{"formula": "ZnHg2Cu3", "sg": "P-3m1", "xc": "DFT-HSE06", "minimum optical phonon frequency ω_min at the Γ point (imaginary modes negative) [1/cm]": 52.12}